Calculated properties

Sc2VO4(AsO4) (I-4m2); GW (G0W0@r2SCAN); calculated least direct gap 5.50 eV; quasiparticle weight at valence top 0.75; quasiparticle weight at conduction bottom 0.75; calculated band gap with spin-orbit coupling 5.50 eV; calculated least direct gap with spin-orbit coupling 5.50 eV
Li2GeF6 (P42/mnm); HSE06 hybrid DFT; calculated least direct gap 8.81 eV; calculated band gap with spin-orbit coupling 8.81 eV
C4H8N6O2 (P21/c); HSE06 hybrid DFT; calculated least direct gap 5.63 eV; calculated band gap with spin-orbit coupling 5.63 eV
Na2Pd3O4 (Immm); HSE06 hybrid DFT; calculated least direct gap 2.01 eV; calculated band gap with spin-orbit coupling 1.98 eV
NaBH4 (P42/nmc); r2SCAN meta-GGA; calculated least direct gap 6.89 eV
Ca8O7(O2) (Immm); HSE06 hybrid DFT; calculated least direct gap 5.28 eV
Li4MnSi2O7 (Cc); HSE06 hybrid DFT; calculated least direct gap 5.15 eV
HgCdTe2 (Pbam); HSE06+D3; calculated least direct gap 0.99 eV; calculated band gap with spin-orbit coupling 0.73 eV; density 7.21 g/cm³; energy above competing phases 35 meV/atom
Na2AuF8 (C2/m); HSE06 hybrid DFT; calculated least direct gap 3.47 eV; calculated band gap with spin-orbit coupling 3.54 eV
CaAcPH2 (Cmcm); HSE06 hybrid DFT; calculated least direct gap 1.46 eV; calculated band gap with spin-orbit coupling 1.30 eV; calculated least direct gap with spin-orbit coupling 1.46 eV
CoFeRh4S8 (F-43m); HSE06 hybrid DFT; calculated least direct gap 1.57 eV
BaCuSb (P63/mmc); HSE06 hybrid DFT; calculated least direct gap 0.61 eV; calculated band gap with spin-orbit coupling 0.00 eV
MgMo3Co4Ge4 (I-42m); HSE06 hybrid DFT; calculated least direct gap 1.11 eV
stannite copper zinc tin sulphide; r2SCANh; calculated least direct gap 1.05 eV; density 4.60 g/cm³ [experiment: density 4.567 g/cm³ (kesterite, powder, X-ray density, X-ray diffraction)]
Cs3AlAs2 (P21/c); HSE06 hybrid DFT; calculated least direct gap 1.57 eV; calculated band gap with spin-orbit coupling 1.55 eV
kotoite-type trimagnesium diborate; r2SCANh; calculated least direct gap 7.52 eV
neodymium zirconium oxide (Fd-3m); HSE06 hybrid DFT (remark: 4f levels left out); calculated least direct gap 5.17 eV
Ca2BiVO6 (Cmc21); GW (G0W0@r2SCAN); calculated least direct gap 5.21 eV; quasiparticle weight at valence top 0.78; quasiparticle weight at conduction bottom 0.76; calculated band gap with spin-orbit coupling 5.12 eV; calculated least direct gap with spin-orbit coupling 5.16 eV
SrReO3 (Pnma); HSE06 hybrid DFT; calculated least direct gap 2.74 eV
K2TmPuO6 (Fm-3m); r2SCAN meta-GGA (remark: 4f levels left out); calculated least direct gap 2.10 eV; calculated band gap with spin-orbit coupling 1.59 eV
strontium gallate (I-42d); HSE06 hybrid DFT; calculated least direct gap 4.64 eV; calculated band gap with spin-orbit coupling 4.62 eV [experiment: SrGa2O4 (phase not stated): optical gap 4.7 eV (optical absorption)]
CuTaF6 (I4/m); HSE06 hybrid DFT; calculated least direct gap 2.87 eV; calculated band gap with spin-orbit coupling 2.70 eV; calculated least direct gap with spin-orbit coupling 2.70 eV
Cu2CdSnTe3Se (Cm); HSE06 hybrid DFT; calculated least direct gap 0.65 eV
Ba2CuOsO6 (I4/mmm); HSE06 hybrid DFT; calculated least direct gap 0.86 eV
Bi2NiF8 (C2/m); HSE06 hybrid DFT; calculated least direct gap 5.50 eV; calculated band gap with spin-orbit coupling 5.19 eV
FeGa2Se2S2 (C2); HSE06 hybrid DFT; calculated least direct gap 2.93 eV
Ba4Mn3O10 (Cmce); HSE06 hybrid DFT; calculated least direct gap 3.68 eV
NaTi2N3 (Cmcm); HSE06 hybrid DFT; calculated least direct gap 0.82 eV; calculated band gap with spin-orbit coupling 0.82 eV; calculated least direct gap with spin-orbit coupling 0.82 eV
Na3Cr2TiS6 (C2/m); HSE06 hybrid DFT; calculated least direct gap 2.07 eV
CsTl2InF6 (R-3m); HSE06 hybrid DFT; calculated least direct gap 5.67 eV; calculated band gap with spin-orbit coupling 5.49 eV; calculated least direct gap with spin-orbit coupling 5.52 eV
Fe2CrSe4 (P-1); HSE06 hybrid DFT; calculated least direct gap 0.75 eV
NaCeO(PO4) (C2/c); r2SCAN meta-GGA; calculated least direct gap 2.30 eV